At the optB88-vdW level, a sheet of HfPt4S4Se6 in Cm (1 layer) shows a hole mass (harmonic mean over directions) of 0.246 m_e.
At the r2SCAN+rVV10 shifted to the HSE06 gap level, HgAuCs2Cl in P4/nmm, No. 129 shows a theoretical onset above band gap of 0.99 eV, an onset of direct absorption at 10 per μm of 1.39 eV, a direct absorption at 589 nm of 19 per μm and an efficiency of an ideal solar cell 0.5 μm thick by direct absorption of 3.3 %.
At the MACE-MPA-0 (machine-learned potential) level, a (11-20)-oriented Al2Ga3Y surface in P-3m1, No. 164 (slab thickness = 11.3 Å) shows a surface energy of 0.76 J/m2.
At the r2SCAN+rVV10 level, C16H20CuN4O6 in P-1, No. 2 shows a shear modulus of 8.4 GPa, a Young's modulus of 22.2 GPa, a Poisson ratio of 0.32, a density of 1.70 g/cm³, a hydrostatic bulk modulus of 12.0 GPa and a universal anisotropy index of 16.
At the r2SCAN+rVV10 level, PaKCsCl6 in P-31c, No. 163 shows a distance to the next valence band of its spin of 0.00 eV and a distance to the valence top of the other spin of 3.00 eV.
At the r²SCAN level, InAg6O8Cl in Fm-3m, No. 225 shows an interband ε2 (0.5 eV) of 23, an interband ε2 (0.75 eV) of 7.8, an interband ε2 (1 eV) of 2.5, an interband ε2 (1.25 eV) of 1.7, an interband ε2 (1.5 eV) of 2.1 and an interband ε2 (2 eV) of 2.4.
At the r²SCAN level, Al5Rh2Y in Immm, No. 71 shows a mean Bader basin volume (Y) of 16.8 Å³, a mean Bader basin volume (Rh) of 35.0 Å³ and a mean Bader basin volume (Al) of 10.5 Å³.
According to r²SCAN, GaMg2Ca8 in C2/m, No. 12 has an elastic constant (C11) of 32.5 GPa, an elastic constant (C12) of 14.4 GPa, an elastic constant (C13) of 16.5 GPa, an elastic constant (C22) of 38.0 GPa, an elastic constant (C23) of 18.0 GPa and an elastic constant (C33) of 36.4 GPa.